r2SCAN+rVV10 run on In2 Na1 Pa1 Te4 in P2/m, monoclinic finished: volume of the conventional unit cell (Z = 1) = 260.5 Å³